* mercury zinc telluride (HgZn4Te5) [#119]: DFT-PBEsol unit cell volume 579.8 Å³, number of formula units Z 2
* barium niobium oxide (BaNb2O6) [#160]: r²SCAN+rVV10 unit cell volume (hexagonal axes) 386.1 Å³, number of formula units Z 3
* titanium tantalum nitride (TiTaN) [#123]: DFT (LDA) unit cell volume 36.40 Å³, number of formula units Z 1
* Cs2TeI3Cl3 [#42]: PET-MAD-S 1.6 (machine-learned potential) unit cell volume (Z = 4) 1446 Å³
* Co5Ga3 intermetallic [#65]: DFT-r2SCAN unit cell volume (Z = 2) 185.1 Å³
* InAlNSb [#8]: PET-MAD-S 1.6 (machine-learned potential) unit cell volume (Z = 4) 321.6 Å³
* Cd2PtAg [Pmmm]: DFT-PBEsol unit cell volume (4 atoms) 69.24 Å³, volume per atom 17.31 Å³
* LaCo2Ir3 intermetallic [#191]: DFT-PBE unit cell volume (Z = 1) 99.84 Å³
* ScRhTe [F-43m]: r²SCANh unit cell volume 245.2 Å³, number of atoms in the cell 12
* sodium cobalt fluoride (Na2CoF6) [#136]: PBE+U unit cell volume (Z = 2) 246.6 Å³
* barium strontium calcium nitride (BaSrCa2N8) [#3]: HSE03 unit cell volume (12 atoms) 179.7 Å³
* AgGa2Si2As5 [#4]: DFT-r2SCAN unit cell volume 448.2 Å³, number of formula units Z 2
* Y3IrZn3 intermetallic [#12]: DFT-r2SCAN unit cell volume 610.1 Å³, number of formula units Z 4
* Rb2Pt3ZrS6 [Fmmm]: DFT-r2SCAN unit cell volume 2375 Å³, number of atoms in the cell 96
* VSbO4 [I41md]: r²SCAN+U unit cell volume (24 atoms) 264.7 Å³
* ErCoCu intermetallic [#74]: HSE12 (remark: doubtful: it relaxed to a cell whose proportions differ from the given one's by over 8%) unit cell volume 208.1 Å³, number of atoms in the cell 12
* BiCd2O2(PO4) [Pnma]: DFT-r2SCAN unit cell volume (40 atoms) 573.2 Å³
* La2Ni2Al intermetallic [#71]: DFT-HSE06 unit cell volume 209.2 Å³, number of atoms in the cell 10
* lanthanum rhodium antimonide (LaRhSb) [#62]: DFT-r2SCAN unit cell volume 282.0 Å³, number of atoms in the cell 12
* SnGe7Si4 [#8]: GFN1-xTB (tight binding) unit cell volume (24 atoms) 578.3 Å³, volume per atom 24.10 Å³
* In2GaAlP3Sb [#8]: DFT-r2SCAN unit cell volume 400.3 Å³, number of formula units Z 2, volume per atom 25.02 Å³
* Mg2GaSbO6 [#146]: DFT-HSE06 unit cell volume (hexagonal axes, Z = 3) 315.3 Å³, volume per atom 10.51 Å³
* zirconium niobium carbide (ZrNbC2) [#166]: DFT-r2SCAN unit cell volume (hexagonal axes, 12 atoms) 145.0 Å³
* RbCrSe2 [R3m]: DFT-r2SCAN unit cell volume (hexagonal axes, Z = 3) 298.6 Å³